[r2SCAN+U] CaNi2P2O8 [C2/c]: hole mass (along b) = 4.9 m_e, hole mass (at 5° from a) = 9.4 m_e, hole mass (at 5° from the normal to the ab plane) = 47 m_e
[DFT-r2SCAN] SrCu2F6 (strontium copper fluoride) [C2/m]: hole mass (at 12° from a) = 17 m_e
[DFT-r2SCAN] CsRe(PO4)2 [P-3]: hole mass (in the ab plane) = 5.5 m_e
[DFT-r2SCAN] La2TcO6 (lanthanum technetium oxide) [P21/c]: hole mass (at 6° from [10−1]) = 3.7 m_e, hole mass (along b) = 6.8 m_e, hole mass (at 25° from [101]) = 7.2 m_e
[r2SCAN+U+rVV10] VLiH4P4O14 [P-1]: hole mass (at 2° from a) = 21 m_e
[DFT-r2SCAN] K2Cu2HfSe4 (potassium copper hafnium selenide) [C2/m]: hole mass (along b) = 0.28 m_e, hole mass (along a) = 1.1 m_e, hole mass (normal to the ab plane) = 39 m_e
[DFT-r2SCAN] RaCe2MnS5 (radium cerium manganese sulfide) [I4/mcm]: hole mass (in the ab plane) = 23 m_e
[r2SCAN+rVV10] CsPuP2S7 [P21/c]: hole mass (along c) = 31 m_e
[r2SCAN+rVV10] C7NClF4 [Pca21]: hole mass (along b) = 5.7 m_e
[r2SCAN+rVV10] SrYAgTe2Se [Cmcm]: hole mass (along a) = 0.37 m_e, hole mass (along b) = 0.61 m_e, hole mass (along c) = 1.1 m_e
[r2SCAN+rVV10] CsAgThSe3 (cesium silver thorium selenide) [Cmcm]: hole mass (along a) = 0.42 m_e, hole mass (along c) = 1.5 m_e, hole mass (along b) = 15 m_e
[DFT-r2SCAN] Ca4GdO(BO3)3 (gadolinium calcium oxyborate) [Cm]: hole mass (along b) = 2.4 m_e, hole mass (at 15° from [101]) = 2.8 m_e, hole mass (at 28° from [10−1]) = 15 m_e
[r2SCAN+rVV10] Ca3AlSb3 (calcium aluminum antimonide) [Pnma]: hole mass (along c) = 0.36 m_e, hole mass (along b) = 0.40 m_e, hole mass (along a) = 0.66 m_e
[r2SCAN+rVV10] C16H12N2O2 [P21/c]: hole mass (along b) = 1.7 m_e, hole mass (at 11° from c) = 7.6 m_e, hole mass (at 11° from the normal to the bc plane) = 13 m_e
[r2SCAN+rVV10] MgHg2Te3 (magnesium mercury telluride) [Cmc21]: hole mass (along b) = 0.72 m_e, hole mass (along a) = 0.76 m_e, hole mass (along c) = 1.2 m_e
[DFT-r2SCAN] CsZnPdF6 (cesium zinc palladium fluoride) [Imma]: hole mass (along b) = 0.94 m_e, hole mass (along c) = 11 m_e, hole mass (along a) = 23 m_e
[r2SCAN+U+rVV10] HgCrBr3 [R-3]: hole mass (in the ab plane) = 0.44 m_e, hole mass (along c) = 7.6 m_e
[r2SCAN+U] V5O12 (vanadium oxide) [P21/c]: hole mass (along b) = 6.2 m_e, hole mass (at 2° from a) = 7.2 m_e
[r2SCAN+rVV10] Sr2CaS3 (strontium calcium sulfide) [P-3m1]: hole mass (in the ab plane) = 0.93 m_e, hole mass (along c) = 0.94 m_e
[r2SCAN+rVV10] C8H20N2O9 [C2/c]: hole mass (along b) = 1.9 m_e
[r2SCAN+rVV10] C7H8AgN3O4 [P-1]: hole mass (at 8° from a) = 6.1 m_e, hole mass (at 19° from [01−1]) = 19 m_e, hole mass (at 16° from [111]) = 34 m_e
[DFT-r2SCAN] Cu3AuF8 (copper gold fluoride) [P-1]: hole mass (at 3° from [10−1]) = 8.3 m_e, hole mass (at 3° from b) = 10 m_e
[r2SCAN+rVV10] HgNa2OBr2 [Cmcm]: hole mass (along a) = 4.7 m_e, hole mass (along c) = 5.0 m_e, hole mass (along b) = 5.2 m_e
[DFT-r2SCAN] Ca2O2F2 [C2/m]: hole mass (along a) = 1.1 m_e, hole mass (along b) = 1.8 m_e
[r2SCAN+U] Na2MnCO7P [P21/m]: hole mass (along b) = 1.6 m_e, hole mass (along a) = 11 m_e
[r2SCAN+rVV10] Cs2Ag2PuSe4 (cesium silver plutonium selenide) [C2/m]: hole mass (along b) = 0.46 m_e, hole mass (along a) = 3.5 m_e
[DFT-r2SCAN] Ga3Sn5F19 (gallium tin fluoride) [I4cm]: hole mass (along c) = 1.6 m_e
[DFT-r2SCAN] Ag2Ba2TeSeF2 [P4mm]: hole mass (in the ab plane) = 0.52 m_e
[r2SCAN+rVV10] YScSe3 (yttrium scandium selenide) [C2/m]: hole mass (at 9° from the normal to the ab plane) = 0.25 m_e, hole mass (at 9° from a) = 0.72 m_e, hole mass (along b) = 0.87 m_e
[DFT-r2SCAN] Ga2SrGe2O8 [P21/c]: hole mass (at 3° from c) = 4.5 m_e, hole mass (along b) = 18 m_e, hole mass (at 3° from the normal to the bc plane) = 31 m_e
[DFT-r2SCAN] Zn2P2S7 [C2]: hole mass (at 3° from the normal to the ab plane) = 1.3 m_e, hole mass (at 3° from a) = 2.4 m_e, hole mass (along b) = 2.8 m_e
[DFT-r2SCAN] KMnTiS3 (potassium manganese titanium sulfide) [P-1]: hole mass (at 14° from b) = 4.2 m_e, hole mass (at 6° from c) = 5.3 m_e